Calculations on TiNBr/PtSe2 bilayer with HSE06 with r²SCAN's spin-orbit shift yield a calculated bandgap of PtSe2 of 1.74 eV and a calculated bandgap of TiNBr of 1.60 eV.
Calculations on CsGa3Te8Cl12 (space group No. 6) with r²SCAN+rVV10 yield a cell volume per atom of 34.7 A^3/atom.
Calculations on ScRhSi2 (space group No. 62) with DFT (r2SCAN) yield a mean Sc on-site force constant of 142 N/m, a mean Rh on-site force constant of 200 N/m and a mean Si on-site force constant of 165 N/m.
Calculations on TbRhSb (space group Pnma) with DFT (r2SCAN) (remark: 4f moments left out) yield a magnetic moment of 0.00 Bohr magnetons per atom.
Calculations on a (010) surface slab of InAuZrTe3 (around 8 Å in thickness, indices relative to the ordered structure's axes) with hybrid DFT (HSE06) (remark: doubtful) yield a calculated minimum direct band gap of 0.220 eV.
Calculations on Pt2AuAl (space group No. 123) (in the Pt2CuAl lattice) with hybrid DFT (HSE06) yield an average DOS within approximately ±0.2 eV of the Fermi level of 0.127 states/eV per atom.
Calculations on Cu2SnTe3 (space group No. 44) with r²SCAN+rVV10 yield a position of the reflectivity dip of 700 nm and a R_min at the reflectivity dip of 30 %.
With DFT (r2SCAN), we obtain for Y2Au15In2 (space group No. 166) an Y 4d partial density of states at the Fermi level per eV per Y atom of 0.74, an Au 5d partial density of states at the Fermi level per eV per Au atom of 0.081, an In 5s partial density of states at the Fermi level per eV per In atom of 0.078 and an In 5p partial density of states at the Fermi level per eV per In atom of 0.52.
With r²SCAN+SOC, we obtain for mobile electrons in In3AlO6 (space group No. 148) a Seebeck coefficient at 600 K and a carrier concentration of 1e+18 cm⁻³ of -405 μV/K, a Seebeck coefficient at 600 K and a carrier concentration of 1e+19 cm⁻³ of -215 μV/K and a Seebeck coefficient at 600 K and a carrier concentration of 1e+20 cm⁻³ of -72 μV/K.
With DFT (r2SCAN), we obtain for Mg5CrS6 (space group No. 12) an E_hull of 34 meV atom⁻¹, an atomization energy per atom of 3.99 eV per atom and a ρ of 2.90 g/cm^3.
Calculations on K2S5 (space group P212121) with r²SCAN and r²SCAN+rVV10 yield a static dielectric constant κ of 6.9.
With DFT (r2SCAN), we obtain for the Y11In6Ge4(110) surface (space group No. 139) (outermost layer Y4In, subsurface Y5Ge2) a work function φ of 3.23 eV.